First-principles data

DFT (r2SCAN) predicts that Ni6SnO8 in Cc, #9 has a total magnetic moment of 0.00 μB/formula unit. r²SCAN+rVV10 predicts that CdAl2Se4 in I-42m, #121 has a total magnetic moment per formula unit of 0.00 μB. r²SCAN+rVV10 predicts that NbSiBr6Cl2 in C2/m, #12 has a total magnetic moment of 0.00 μB per formula unit. DFT (r2SCAN) gives Os7Si in P-6m2, #187 (remark: the magnetic order is undecided) a magnetic moment of 0.54 μB per formula unit. DFT (r2SCAN) predicts that Li10Cu2BN5 in P-3m1, #164 has a net magnetic moment of 0.00 μB/formula unit. r²SCAN+rVV10 gives SrHgSn in P63/mmc, #194 a total magnetic moment of 0.00 μB per formula unit. DFT (r2SCAN) gives Mn2Pt5Ge in Pbam, #55 a net moment per formula unit of 0.00 μB. r²SCAN+rVV10 gives Sc5GeTa18S36 in P312, #149 a net magnetic moment of 0.00 μB/formula unit. DFT (r2SCAN) gives Ba2RuO6 in Fm-3m a total spin moment of 0.00 μB/formula unit. HSE06+D3 gives EuAuSb in P63/mmc, #194 a net moment of 7.00 μB/formula unit. PBEsol+SOC gives CoNiSn in F-43m, #216 (remark: not the ground state) a net moment per formula unit of 1.46 μB. r²SCAN+rVV10 gives CsCu3Se2 in C2/m, #12 a net magnetic moment of 0.00 μB/formula unit. DFT (PBE) predicts that MgV2F6 in P2, #3 has a total spin moment of 3.00 μB/formula unit. DFT (PBEsol) predicts that CoAlGe in P4/nmm, #129 has a magnetic moment per formula unit of 0.38 μB. DFT (r2SCAN) predicts that ScRuGe in P-62m, #189 has a magnetic moment of 0.00 μB per formula unit. r²SCAN+rVV10 gives Zn4Sb2Te3 in P2221, #17 a magnetic moment of 0.00 μB per formula unit. PBE+U gives InCr3Ga2O9 in Cmcm, #63 (remark: another spin order may be lower) a net magnetic moment of 9.0 μB per formula unit. DFT (r2SCAN) gives LaTiAl2O6 in R32, #155 (remark: another spin order may be lower) a magnetic moment of 1.0 μB per formula unit. rev-vdW-DF2 predicts that Pd3Ag5 in Cmmm, #65 has a total spin moment of 0.00 μB/formula unit. rMS-RPBEl predicts that RbCrF6 in R-3, #148 has a magnetic moment of 1.00 μB/formula unit. DFT (r2SCAN) predicts that Cs2Hf9N12 in C2/m, #12 has a total spin moment of 0.00 μB per formula unit. DFT (r2SCAN) gives Mg3Be2Mo2N6 in P-3m1, #164 a magnetic moment per formula unit of 0.00 μB. PBEsol+SOC predicts that GdF3 in P63/m, #176 has a total spin moment of 6.95 μB per formula unit. r²SCAN+rVV10 gives K8LiV4Mn3H24 in Pm-3m a total spin moment of 20.0 μB/formula unit.